First-principles data

Q: What does HSE06 give for Nb$_{2}$Zr$_{3}$N$_{6}$ (space group P6$_{3}$/mmc)?
A: The ΔH$_{f}$ is -1.47 eV/atom.

Q: What does PBEsol give for Cr$_{5}$Nb$_{3}$C$_{4}$ (space group P4mm) (moments aligned ferromagnetically)?
A: The computed band-gap energy is 0.00 eV.

Q: What does r2SCAN give for ordered Ti$_{3}$Ga$_{0.75}$Al$_{0.25}$ (space group P4/mmm)?
A: The plasma frequency is 2.78 eV, the root-mean-square Fermi velocity is 2.35 ×10⁵ m/s, the ρ·λ is 16.0 ×10⁻¹⁶ Ω m², the smallest intraband plasma frequency is 2.67 eV, the largest intraband plasma frequency is 2.98 eV and the ρ × λ (best axis) is 14.4 ×10⁻¹⁶ Ω m².

Task: estimate the r2SCAN+rVV10 result for Fdd2 PdF$_{4}$ (010) grown on P2$_{1}$/c ZrO$_{2}$ (110).
Answer: shortest film–substrate distance 2.14 Å

Task: estimate the r2SCAN with spin–orbit coupling result for PrAuSn (space group P63mc) (remark: The undoped crystal's own electrons and holes change the coefficient by 10 μV/K or more up to 10²⁰ per cm³ at 300 K, up to 10²⁰ at 600 K and up to 10²⁰ at 900 K, and the second set's often at heavier doping and lower temperature too. Those values, of which some even have their sign reversed, hang on the overlap, and on giving electrons and holes the same relaxation time. r2SCAN can close a real gap. In the DFT code and without spin-orbit coupling, HSE06 gives these bands no gap).
Answer: intrinsic electrical conductivity in the a direction divided by the relaxation time at room temperature 50 ×10¹⁸ per Ω m s, intrinsic electrical conductivity in the a direction divided by the relaxation time at 600 K 55 ×10¹⁸ per Ω m s, intrinsic electrical conductivity in the a direction divided by the relaxation time at 900 K 59 ×10¹⁸ per Ω m s, σ$_{cc}$/τ at zero doping and T = 300 K 18 ×10¹⁸ per Ω m s, σ$_{cc}$/τ at zero doping and T = 600 K 21 ×10¹⁸ per Ω m s and σ$_{cc}$/τ at zero doping and T = 900 K 25 ×10¹⁸ per Ω m s

Q: What does r2SCAN give for YCoRuSi2 (space group I-4m2)?
A: The main component V$_{zz}$ of the EFG tensor at Ru is 0.97 ×10²¹ V/m², the EFG asymmetry parameter η at the Ru site is 0.00, the absolute value of eQV_zz/h at the ruthenium nucleus is 10.8 MHz, the maximum ruthenium nuclear quadrupole resonance (NQR) frequency is 3.25 MHz, the main component V$_{zz}$ of the EFG tensor at Si is -2.12 ×10²¹ V/m² and the EFG asymmetry parameter η at the Si site is 0.93.

Q: What does r2SCAN give for PtMg$_{2}$Si (space group P6$_{3}$/mmc)?
A: The resistivity ρ at 300 K is 13.0 μΩ·cm.

Task: estimate the r2SCAN+U+rVV10 result for Cu$_{2}$PbNaBr$_{6}$ (space group C2/c).
Answer: net spin moment 0.00 Bohr magnetons per atom

Q: What does r2SCAN give for Pt$_{3}$RuSc$_{2}$Si$_{4}$ (space group P$\bar{4}$m2)?
A: The orbital-resolved DOS at E$_{F}$ for Sc 3d (eV⁻¹ per Sc atom) is 0.66, the orbital-resolved DOS at E$_{F}$ for Ru 4d (eV⁻¹ per Ru atom) is 0.39, the orbital-resolved DOS at E$_{F}$ for Pt 5d (eV⁻¹ per Pt atom) is 0.12 and the orbital-resolved DOS at E$_{F}$ for Si 3p (eV⁻¹ per Si atom) is 0.19.

Task: estimate the r2SCAN+U result for BiMnAlO5 (space group Pbam).
Answer: volume 11.1 Å³ per atom

Task: estimate the r2SCAN with spin–orbit coupling result for AuAgO$_{2}$ (space group P2$_{1}$/c) (remark: The undoped crystal's own electrons and holes change the coefficient by 10 μV/K or more up to 10¹⁹ per cm³ at 900 K, and the second set's often at heavier doping and lower temperature too. Those values, of which some even have their sign reversed, hang on the gap, and on giving electrons and holes the same relaxation time. r2SCAN usually makes a gap too narrow. HSE06 gives these bands a gap of 1.85 eV).
Answer: intrinsic Seebeck coefficient at 600 K -237 uV/K and intrinsic Seebeck coefficient at 900 K -192 uV/K

Task: estimate the r2SCAN result for BiPt$_{4}$Sr$_{2}$Sb$_{3}$ (space group P$\bar{4}$m2).
Answer: spectral width of the hyperbolic regime 0.00 eV and ⟨ε$_{2}$^inter⟩ (800–2500 nm) 33

Q: What does r2SCAN give for Mg$_{5}$ScLa$_{2}$ (space group I4/mmm)?
A: The plasma frequency is 3.11 eV, the root-mean-square Fermi velocity is 3.38 ×10⁵ m/s, the ρ·λ is 18.8 ×10⁻¹⁶ Ω m², the smallest intraband plasma frequency is 2.44 eV, the largest intraband plasma frequency is 3.39 eV and the ρ × λ (best axis) is 16.6 ×10⁻¹⁶ Ω m².

Q: What does rVV10 give for an isolated sheet of ordered Hf$_{0.5}$Zr$_{0.25}$Ti$_{0.25}$Se$_{2}$ (space group P2/m) (2-layer)?
A: The cleavage energy is 0.42 J/m^2.

Task: estimate the r2SCAN+rVV10 result for TaCoTe$_{2}$ (space group P2$_{1}$/c).
Answer: Co spin moment magnitude (with SOC) 1.04 Bohr magnetons

Q: What does r2SCAN give for Pt$_{2}$ZrMgSb$_{2}$ (space group I$\bar{4}$2d)?
A: The elastic stiffness constant C$_{11}$ is 186 GPa, the elastic stiffness constant C$_{12}$ is 92.6 GPa, the elastic stiffness constant C$_{13}$ is 90.0 GPa, the elastic stiffness constant C$_{33}$ is 185 GPa, the elastic stiffness constant C$_{44}$ is 66.1 GPa and the elastic stiffness constant C$_{66}$ is 61.1 GPa.

Q: What does GAM give for AlCuPdIr (space group F$\bar{4}$3m)?
A: The ΔH$_{f}$ is -0.46 eV/atom.

Task: estimate the r2SCAN result for ErBi2O4Br (space group P4/mmm).
Answer: main component V$_{zz}$ of the EFG tensor at Bi -24.3 ×10²¹ V/m², EFG asymmetry parameter η at the Bi site 0.00, absolute value of eQV_zz/h at the bismuth nucleus 248 MHz, maximum bismuth nuclear quadrupole resonance (NQR) frequency 41.3 MHz, main component V$_{zz}$ of the EFG tensor at O 6.25 ×10²¹ V/m² and EFG asymmetry parameter η at the O site 0.92

Q: What does r2SCAN give for Al$_{5}$PdNi$_{4}$ (space group P4/mmm)?
A: The 400–700 nm absorption cross section per volume of a sphere in water in the small-particle limit is 21 μm²/μm³ and the 700–1350 nm absorption cross section per volume of a sphere in water in the small-particle limit is 8.6 μm²/μm³.

Q: What does r2SCAN+rVV10 give for PuAcLiTe$_{3}$ (space group P2$_{1}$/m)?
A: The Pu spin moment magnitude (with SOC) is 5.15 Bohr magnetons.

Task: estimate the r2SCAN result for the (0001) surface of SrAg2S2 (space group P-3m1) (20.7 Å film).
Answer: computed minimum vertical band gap 1.085 eV

Q: What does HSE06 give for MgSr$_{2}$TeO$_{6}$ (space group R$\bar{3}$)?
A: The computed E$_{g}$^dir is 4.64 eV.

Q: What does r2SCAN give for Ru9Al3B8 (space group P-62m)?
A: The ρλ along the worst axis is 100 ×10⁻¹⁶ Ω m².

Q: What does r2SCAN+rVV10 give for I4/mmm In (101) grown on P$\bar{6}$m2 GaSe (0001)?
A: The shortest film–substrate distance is 3.55 Å and the interface dipole barrier is -0.0212 eV.

Task: estimate the PBEsol result for RhTi$_{3}$ (space group Pm$\bar{3}$n) (remark: without LO-TO splitting).
Answer: highest optical phonon frequency at Γ 309 cm⁻¹

Q: What does r2SCAN give for NbHfSb (space group Pnma)?
A: The ρλ along the worst axis is 29.4 ×10⁻¹⁶ Ω m².

Task: estimate the optPBE-vdW result for Mg6ZnAl (space group P-6m2).
Answer: DOS within ~0.4 eV of E$_{F}$ 0.380 states/eV per atom

Task: estimate the r2SCAN result for NpGdO$_{5}$ (space group C2/c).
Answer: Curie–Weiss temperature -1.3 K

Q: What does r2SCAN give for GaCuFe$_{2}$ (space group P4/mmm)?
A: The Ga 4p electron count per atom (filled states) is 2.7 and the E$_{F}$-referenced center of mass of the occupied Ga 4p partial DOS is -4.04 eV.

Q: What does r2SCAN with HSE06 band edges give for O-site F ($\mathrm{F_{O}}$) in V$_{2}$BaTeO$_{8}$ (space group P2$_{1}$/c) (Wyckoff position 4e at (0.37, 0.54, 0.95))?
A: The (+/0) donor level above the valence band is 2.27 eV and the (+/0) donor level below the conduction band is 1.61 eV.

Task: estimate the r2SCAN result for Pd$_{2}$Eu$_{3}$ (space group R$\bar{3}$).
Answer: on-site magnetic moment m_Pd -0.06 Bohr magnetons

Q: What does r2SCAN+rVV10 give for R-3m Ba3V2O8(0001) on P-3m1 HfS2(0001)?
A: The interface separation energy is 0.274 J/m^2, the shortest film–substrate distance is 3.30 Å and the interface dipole barrier is -0.849 eV.